Calculated properties

Ta4CuGe (space group I422) by PBEsol with spin–orbit coupling → temperature coefficient of resistivity at 300 K 0.35 % per K, 77 K resistivity 7.6 uOhm cm, 8 nm wire resistivity at 300 K along the best of three axes 34 uOhm cm, current-weighted carrier mean free path ℓ (300 K) 4.4 nm, Drude relaxation time at 300 K 10 fs, electronic contribution to the thermal conductivity at 300 K (Wiedemann–Franz law) 18 W m-1 K-1
La4SbAs3 (space group Pmmm) by hybrid DFT (HSE06) → computed Eg^SOC 0.00 eV
Tl3GaCr2Te6 (space group C2/m) by r2SCAN+rVV10 → mean atomic volume 28 A^3/atom
SnHgS2 (space group P-3m1) by hybrid DFT (HSE06) → computed smallest valence-to-conduction band gap at the same k-point 0.966 eV
CaCu5-type LaCo5(10-11) surface, half a layer of Co termination above Co and LaCo2 by DFT (r2SCAN) → WF 3.7 eV
Pb2Hg2Zn3Te7 (space group R3m), lattice parameters set to Cd2Hg2Zn3Te7 values by PBEsol0+SOC → computed smallest valence-to-conduction band gap at the same k-point 1.711 eV
ZnSc2In (space group Pmmm) by hybrid DFT (HSE06) (remark: without LO-TO splitting) → highest optical phonon frequency at Γ 233 1/cm
MgIn4SnS8 (space group R3m) by hybrid DFT (HSE06) → computed electronic band gap 0.0 eV
SnGeS3 (space group P2_1/c), Sb_Sn by hybrid DFT (HSE06) (remark: further charges may be stable) → E(+/3−) - E_VBM 1.46 eV, E_CBM - E(+/3−) 0.71 eV
Zr3Pd4 (space group R-3), Li substituting for Pd (site 2 of 3), 1 in 16 by DFT (PBEsol) → energy of substitution 1.2 eV
In3Li (space group Pm-3m) by TM (remark: doubtful: the k-mesh, or the interpolation on it, may be too coarse) → density of states within about 0.2 eV of the Fermi energy 0.408 states/eV per atom, mean carrier speed at the Fermi energy 11.37 10⁵ m/s
Rb2PaIr3O12 (space group R-3m) by hybrid DFT (HSE06) → computed direct band gap 0.73 eV
CaNi2O4 (space group P-1) by r2SCAN+U → C44 62.8 GPa, C55 63.5 GPa, C66 81.0 GPa, C14 -15.1 GPa, C15 -22.4 GPa, C16 26.6 GPa
Ca2Zn2P3 (space group C2/m) by hybrid DFT (HSE06) → computed electronic band gap 1.0 eV
Na3ScPu2S6 (space group C2/m) by DFT (r2SCAN) → net magnetic moment μ 0.0 μB per atom
Cs2B12I12 (space group R-3) by DFT (r2SCAN) → E_form -0.5 eV/atom
Pt2In3 (space group P-3m1), In 3d XPS peak, reference: indium, in space group 139 by DFT (r2SCAN) → BE relative to EF 444.11 eV, core-electron binding energy shift (ΔCEBE) 0.21 eV, initial-state contribution to the core-level shift 0.01 eV, screening contribution to the core-level shift 0.20 eV
Sr2NiZrO6 (space group Fm-3m) by r2SCAN+U → computed electronic band gap 1.1 eV
chalcopyrite-type BeSiP2, Si_Be by r2SCAN with HSE06 band edges (remark: further charges may be stable) → no. of unpaired e⁻ (charge +2) 0.00, no. of unpaired e⁻ (charge +1) 1
Ca2IrCdN (space group P4/mmm) by DFT (r2SCAN) → ρ × λ (worst axis) 22.8 ×10⁻¹⁶ Ω m²
MnZr2TaO8 (space group C2/m) by r2SCAN+U → C11 406 GPa, C12 22.4 GPa, C13 111 GPa, C22 412 GPa, C23 180 GPa, C33 401 GPa
TaTi2C (space group Cmmm) by WC → computed electronic band gap 0.0 eV
Ca2NbVO6 (space group P2_1/c) by r2SCAN+U → shear modulus μ 96.8 GPa, Young's modulus of elasticity 246 GPa, Poisson coefficient 0.27, ρ 4.57 g/cm3, modulus of hydrostatic compression 177 GPa, AU 0.10
antimony pentoxide (space group Cmcm), 121Sb Mössbauer spectroscopy by DFT (r2SCAN) → δIS (Sb, rel. to InSb) 7.68 mm/s, quadrupolar coupling constant at the Sb nucleus -7.23 mm/s, principal EFG component Vzz at the Sb site 16.5 ×10²¹ V/m², EFG asymmetry parameter η at the Sb site 0.54